Task: estimate the DFT-r2SCAN result for CaPbO3 (#62) (remark: has imaginary modes; without LO-TO splitting).
Answer: top optical phonon 601 cm⁻¹

Q: What does DFT-PBEsol give for D022 NbAl3 (-1% strain applied along the [100] axis) (remark: without LO-TO splitting)?
A: The top optical phonon is 364 cm⁻¹.

Q: What does PET-OMat-S (machine-learned potential) give for CaLuZn4 (#216) (remark: without LO-TO splitting)?
A: The top optical phonon is 202 cm⁻¹.

Q: What does DFT-HSE06 give for SnSi4Ge2C (#6) (biaxially strained by +1% in the (001) plane) (remark: without LO-TO splitting)?
A: The top optical phonon is 756 cm⁻¹.

Task: estimate the MACE-MPA-0 (machine-learned potential) result for MnPd2Ga (#225) (remark: without LO-TO splitting).
Answer: top optical phonon 187 cm⁻¹

Task: estimate the PET-OMat-S (machine-learned potential) result for Ba2CrNbO6 (Fm-3m) (remark: not the ground state; without LO-TO splitting).
Answer: top optical phonon 738 cm⁻¹

Task: estimate the DFT-r2SCAN result for ZnHfN2 (#156) (remark: without LO-TO splitting).
Answer: top optical phonon 708 cm⁻¹

Q: What does DFT-HSE06 give for Cd2Sb2O7 (#12) (remark: without LO-TO splitting)?
A: The top optical phonon is 868 cm⁻¹.

Q: What does r2SCAN+rVV10 give for InSbTe2 (#11) (remark: without LO-TO splitting)?
A: The top optical phonon is 144 cm⁻¹.

Task: estimate the PET-MAD-S 1.6 (machine-learned potential) result for Cs2N2F (#12) (remark: without LO-TO splitting).
Answer: top optical phonon 1928 cm⁻¹

Task: estimate the GFN1-xTB (tight binding) result for ZrTi6C2N5 (Cm) (remark: without LO-TO splitting).
Answer: top optical phonon 594 cm⁻¹

Q: What does r2SCAN+U give for KLiMnO2 (#12) (remark: without LO-TO splitting)?
A: The top optical phonon is 578 cm⁻¹.